First-principles data

With r²SCAN, we obtain for a (010)-oriented surface of triclinic YZr₅O₁₂ (space group P1, #1) a surface energy of 1.3 J/m².
With r2SCAN + spin-orbit coupling, we obtain for monoclinic Fe₂Co₃Ir₂ (space group C2/m, #12) a spin magnetisation of 1.63 T.
Calculations on monoclinic LiWO₃ (space group C2/m, #12) with r2SCAN+U yield a field gradient Vzz (Li) of 0.075 ×10²¹ V/m², a field gradient's asymmetry (Li) of 0.21, a quadrupole coupling size (Li) of 0.072 MHz, a highest NQR line (Li) of 0.036 MHz, a field gradient Vzz (W) of -10.1 ×10²¹ V/m² and a field gradient's asymmetry (W) of 0.07.
Calculations on hexagonal Zr₃PdAl₃Ge₂ (space group P6̄2m, #189) with r²SCAN yield a shear modulus of 47.2 GPa, a Young's modulus of 126 GPa, a Poisson ratio of 0.34, a density of 6.40 g/cm³, a hydrostatic bulk modulus of 130 GPa and a universal anisotropy index of 1.7.
Calculations on trigonal GeAs₄Se₇ (space group P3̄m1, #164) with r2SCAN+rVV10 shifted to the HSE06 gap yield a calculated onset above band gap of 0.13 eV, an onset of direct absorption at 10 per μm of 1.16 eV, a direct absorption at 589 nm of 70 per μm and an efficiency of an ideal solar cell 0.5 μm thick by direct absorption of 22.2 %.
Calculations on orthorhombic CuAu (space group Pmma, #51) with r²SCAN yield a states at the Fermi level per eV per atom of its element (Cu 3d) of 0.10 and a states at the Fermi level per eV per atom of its element (Au 5d) of 0.092.
With LDA, we obtain for monoclinic rubidium hydrosulfide (space group P2₁/m, #11) (-1.5% equibiaxial strain in (010)) a calculated smallest direct gap of 2.996 eV.
Calculations on holes in orthorhombic sodium chromate (space group Cmcm, #63) with r2SCAN + spin-orbit coupling yield a Seebeck coefficient at 600 K (doping 1e+18 per cm³) of 784 μV/K, a Seebeck coefficient at 600 K (doping 1e+19 per cm³) of 586 μV/K, a Seebeck coefficient at 600 K (doping 1e+20 per cm³) of 389 μV/K and a Seebeck coefficient at 600 K (doping 1e+21 per cm³) of 203 μV/K.
With r2SCAN+rVV10, we obtain for triclinic C₂₀H₂₄CuN₁₈O₈ (space group P1̄, #2) a magnetisation of 0.017 T.
Calculations on the Zn₀.₅₆₂₅Cd₀.₄₃₇₅S₀.₇₅Te₀.₂₅/Ge interface on GaAs(110) with HSE06 + spin-orbit coupling yield a hole barrier from the first layer into the second of -1.225 eV, a calculated first layer's gap of 1.769 eV and a calculated second layer's gap of 0.711 eV.
With rev-vdW-DF2, we obtain for 4H(a)-tantalum diselenide (+4.5% equibiaxial strain in (0001)) a density of states within about 0.4 eV of the Fermi level of 0.731 states/eV per atom, an energy relative to the unstrained cell of 50.08 meV/atom and a mean in-plane stress, positive in tension of 7.763 GPa.
With r2SCAN+rVV10, we obtain for monoclinic CeAuI₅ (space group C2/c, #15) an electrons per atom (filled shells, Ce 5d) of 2.2, an electrons per atom (filled shells, Ce 4f) of 1.1, a band centre from the valence band top (filled shells, Ce 4f) of -0.64 eV, an electrons per atom (filled shells, Au 5d) of 9.7, a band centre from the valence band top (filled shells, Au 5d) of -3.02 eV and an electrons per atom (filled shells, I 5p) of 5.2.
Calculations on orthorhombic Co₃Ir (space group Pmmm, #47) with r²SCAN yield a states at the Fermi level of 0.74 per eV per atom.
Calculations on tetragonal RhCuSn₃ (space group I4mm, #107) with LDA yield a density of states within about 0.2 eV of the Fermi level of 0.600 states/eV per atom.
Experimentally, Al2O3 (trigonal, R-3c) at ambient pressure has a thermal conductivity of 35 W/(m K). With r²SCAN, we obtain for θ-Al2O3 (space group C2/m) (at 4.5 GPa) a lowest optical phonon at the zone centre (negative if imaginary) of 199.4 cm⁻¹, a mean lattice thermal conductivity at 300 K of 45.63 W/(m K) and a mean lattice thermal conductivity at 300 K with a single isotope of each element of 45.72 W/(m K).
With r2SCAN+rVV10, we obtain for monoclinic K₂Cd(SeCN)₄·2H₂O (space group C2/c, #15) an elastic constant (C11) of 29.4 GPa, an elastic constant (C12) of 10.6 GPa, an elastic constant (C13) of 9.6 GPa, an elastic constant (C22) of 19.4 GPa, an elastic constant (C23) of 10.1 GPa and an elastic constant (C33) of 22.5 GPa.